Computed values

Ti2WO6 [C2/m, #12] was studied in r2SCAN+U, where its shear modulus equals 117 GPa, its Young's modulus equals 301 GPa, its Poisson ratio equals 0.29, its density equals 6.49 g/cm³, its hydrostatic bulk modulus equals 230 GPa and its universal anisotropy index equals 0.55.
B11 ZrAg [P4/nmm] was studied in DFT (r2SCAN), where its shear modulus equals 50.6 GPa, its Young's modulus equals 132 GPa, its Poisson ratio equals 0.31, its density equals 8.26 g/cm³, its hydrostatic bulk modulus equals 115 GPa and its universal anisotropy index equals 0.85.
Te2SeO7 [Pmn21] was studied in r2SCAN+rVV10, where its shear modulus equals 20.4 GPa, its Young's modulus equals 51.2 GPa, its Poisson ratio equals 0.26, its density equals 4.92 g/cm³, its hydrostatic bulk modulus equals 34.3 GPa and its universal anisotropy index equals 0.76. When it is measured, the density is 4.82 g/cm³ (directly measured density, not X-ray).
Within r2SCAN+rVV10, Hf2Si3Te [Cmcm, #63] is found to have a shear modulus of 55 GPa and a Young's modulus of 132 GPa.
Cs4SiTe4 [P-43n, #218] was studied in DFT (r2SCAN), where its shear modulus equals 5 GPa and its Young's modulus equals 13 GPa.
Y5Sb4 [I4/m, #87] was studied in DFT (r2SCAN), where its shear modulus equals 32 GPa and its Young's modulus equals 80 GPa.
Within r2SCAN+rVV10, Ba2ZnGaN [P21/m, #11] is found to have a shear modulus of 15.6 GPa, a Young's modulus of 41.1 GPa, a Poisson ratio of 0.32, a density of 5.21 g/cm³, a hydrostatic bulk modulus of 37.8 GPa and a universal anisotropy index of 0.60.
Within r2SCAN+rVV10, Ba3SnS4 [Pmm2, #25] is found to have a shear modulus of 16.0 GPa, a Young's modulus of 42.0 GPa, a Poisson ratio of 0.32, a density of 4.45 g/cm³, a hydrostatic bulk modulus of 35.9 GPa and a universal anisotropy index of 3.9.
Within DFT (r2SCAN), SrPt2In [R-3m, #166] is found to have a shear modulus of 30.1 GPa, a Young's modulus of 78.2 GPa, a Poisson ratio of 0.30, a density of 10.2 g/cm³, a hydrostatic bulk modulus of 60.1 GPa and a universal anisotropy index of 1.2.
Mg3Pd2Au2 [C2/m, #12] was studied in DFT (r2SCAN), where its shear modulus equals 35.3 GPa, its Young's modulus equals 95.2 GPa, its Poisson ratio equals 0.35, its density equals 9.75 g/cm³, its hydrostatic bulk modulus equals 106 GPa and its universal anisotropy index equals 2.2.
HfZnPN [R-3m, #166] was studied in DFT (r2SCAN), where its shear modulus equals 62.3 GPa, its Young's modulus equals 162 GPa, its Poisson ratio equals 0.30, its density equals 8.07 g/cm³, its hydrostatic bulk modulus equals 133 GPa and its universal anisotropy index equals 0.71.
Ba3O2S [P-3m1, #164] was studied in DFT (r2SCAN), where its shear modulus equals 29.7 GPa, its Young's modulus equals 76.8 GPa, its Poisson ratio equals 0.29, its density equals 5.33 g/cm³, its hydrostatic bulk modulus equals 61.3 GPa and its universal anisotropy index equals 0.16.
Within DFT (PBEsol), Hf3B3C [Cmcm, #63] is found to have a shear modulus of 188 GPa and a Young's modulus of 446 GPa.
Y2IrPd3Ga4 [P-4m2] was studied in DFT (r2SCAN), where its shear modulus equals 28.7 GPa, its Young's modulus equals 80.0 GPa, its Poisson ratio equals 0.40, its density equals 8.86 g/cm³, its hydrostatic bulk modulus equals 128 GPa and its universal anisotropy index equals 0.94.
InGa4As4P [R3m] was studied in r2SCAN+rVV10, where its shear modulus equals 44 GPa and its Young's modulus equals 110 GPa.
C2H4O2SeS [Pc, #7] was studied in r2SCAN+rVV10, where its shear modulus equals 9 GPa and its Young's modulus equals 22 GPa.
Mn2VAl [Fm-3m, #225] was studied in DFT (r2SCAN), where its shear modulus equals 81.5 GPa, its Young's modulus equals 195 GPa, its Poisson ratio equals 0.20, its density equals 5.62 g/cm³, its hydrostatic bulk modulus equals 107 GPa and its universal anisotropy index equals 1.0.
CaNiAlSi2 [I-4m2] was studied in DFT (r2SCAN), where its shear modulus equals 66.0 GPa, its Young's modulus equals 163 GPa, its Poisson ratio equals 0.23, its density equals 3.68 g/cm³, its hydrostatic bulk modulus equals 101 GPa and its universal anisotropy index equals 0.15.
NiCuAl3 [P-3m1, #164] was studied in DFT (r2SCAN), where its shear modulus equals 95 GPa and its Young's modulus equals 230 GPa.
Within DFT (r2SCAN), Zr3BTe [Cmcm, #63] is found to have a shear modulus of 74.4 GPa, a Young's modulus of 186 GPa, a Poisson ratio of 0.25, a density of 7.00 g/cm³, a hydrostatic bulk modulus of 120 GPa and a universal anisotropy index of 0.51.
Co2CuAl3 [P4/mmm, #123] was studied in DFT (r2SCAN), where its shear modulus equals 102 GPa, its Young's modulus equals 253 GPa, its Poisson ratio equals 0.24, its density equals 6.10 g/cm³, its hydrostatic bulk modulus equals 161 GPa and its universal anisotropy index equals 0.84.
RbKMnV2O7 [P42/mnm, #136] was studied in r2SCAN+U, where its shear modulus equals 16 GPa and its Young's modulus equals 43 GPa.
Ba8Pt3P [R-3m, #166] was studied in DFT (r2SCAN), where its shear modulus equals 6 GPa and its Young's modulus equals 15 GPa.
Within DFT (r2SCAN), Hf2Co3Ni [R-3m, #166] is found to have a shear modulus of 77.5 GPa, a Young's modulus of 203 GPa, a Poisson ratio of 0.31, a density of 12 g/cm³, a hydrostatic bulk modulus of 174 GPa and a universal anisotropy index of 0.25.